r2SCAN+rVV10 with HSE06 band edges predicts that a film of cubic K2Se(110) on HfO2(010) [Pbca] has a valence band offset (K2Se relative to HfO2) of 1.92 eV and a conduction band offset (K2Se relative to HfO2) of -1.13 eV.
r2SCAN+rVV10 with HSE06 band edges predicts that Fm-3m SrTe(100) on Fm-3m NaI(100), fit 2 has a valence band offset (SrTe relative to NaI) of 1.79 eV and a conduction band offset (SrTe relative to NaI) of -0.478 eV.